Computed values

Zr2In3 in No. 43 by DFT (r2SCAN) => unscreened plasma energy of free electrons 3.10 eV, least unscreened plasma energy over polarisations 2.54 eV, lowest plasmon 13.63 eV, sunlight absorbed by an opaque piece 47 %, daylight through a 10 nm film 25 %, width of hyperbolic range 0.00 eV
LaOsSi3 in I4mm by DFT (r2SCAN) => unscreened plasma energy of free electrons 4.12 eV, least unscreened plasma energy over polarisations 3.64 eV, lowest plasmon 15.95 eV, sunlight absorbed by an opaque piece 45 %, daylight through a 10 nm film 20 %, width of hyperbolic range 0.00 eV
ErMn12 in I-4m2 by DFT (r2SCAN) => unscreened plasma energy of free electrons 1.25 eV, least unscreened plasma energy over polarisations 0.86 eV, lowest plasmon 13.38 eV, sunlight absorbed by an opaque piece 47 %, daylight through a 10 nm film 28 %, width of hyperbolic range 0.00 eV
Ba3Sr3Au4 in Amm2 by DFT (r2SCAN) => unscreened plasma energy of free electrons 2.20 eV, least unscreened plasma energy over polarisations 1.98 eV, lowest plasmon 3.13 eV, width of clear window above plasmon 0.00 eV, plasmonic quality −ε1/ε2 at 633 nm 0.79, sunlight absorbed by an opaque piece 37 %
In2SnBi in No. 99 by r²SCAN+rVV10 => unscreened plasma energy of free electrons 7.50 eV, least unscreened plasma energy over polarisations 6.46 eV, lowest plasmon 12.12 eV, plasmonic quality −ε1/ε2 at 633 nm 1.3, sunlight absorbed by an opaque piece 14 %, daylight through a 10 nm film 11 %
TiNb2C2 in No. 15 by DFT (r2SCAN) => unscreened plasma energy of free electrons 3.64 eV, least unscreened plasma energy over polarisations 2.56 eV, lowest plasmon 22.30 eV, sunlight absorbed by an opaque piece 45 %, daylight through a 10 nm film 25 %, width of hyperbolic range 0.00 eV
HfZrCO in No. 160 by DFT (r2SCAN) => unscreened plasma energy of free electrons 5.73 eV, least unscreened plasma energy over polarisations 3.37 eV, lowest plasmon 16.95 eV, plasmonic quality −ε1/ε2 at 633 nm 0.22, sunlight absorbed by an opaque piece 33 %, daylight through a 10 nm film 42 %
Mg8CuAu2 in No. 71 by DFT (r2SCAN) => unscreened plasma energy of free electrons 6.05 eV, least unscreened plasma energy over polarisations 5.77 eV, lowest plasmon 10.94 eV, plasmonic quality −ε1/ε2 at 633 nm 0.49, sunlight absorbed by an opaque piece 25 %, daylight through a 10 nm film 18 %
YAu2ZnGa in I-4m2 by DFT (r2SCAN) => unscreened plasma energy of free electrons 6.35 eV, least unscreened plasma energy over polarisations 5.23 eV, lowest plasmon 12.34 eV, plasmonic quality −ε1/ε2 at 633 nm 0.70, sunlight absorbed by an opaque piece 32 %, daylight through a 10 nm film 37 %
Zr4C2S in No. 166 by DFT (r2SCAN) => unscreened plasma energy of free electrons 2.01 eV, least unscreened plasma energy over polarisations 0.92 eV, lowest plasmon 19.27 eV, sunlight absorbed by an opaque piece 50 %, daylight through a 10 nm film 39 %, width of hyperbolic range 0.00 eV
LaIr2Ge2 in I4/mmm by DFT (r2SCAN) => unscreened plasma energy of free electrons 4.09 eV, least unscreened plasma energy over polarisations 3.11 eV, lowest plasmon 14.92 eV, sunlight absorbed by an opaque piece 50 %, daylight through a 10 nm film 29 %, width of hyperbolic range 0.08 eV
Y2Zn3Ge4 in Cmce by DFT (r2SCAN) => unscreened plasma energy of free electrons 4.38 eV, least unscreened plasma energy over polarisations 2.78 eV, lowest plasmon 15.06 eV, plasmonic quality −ε1/ε2 at 633 nm 0.06, sunlight absorbed by an opaque piece 37 %, daylight through a 10 nm film 18 %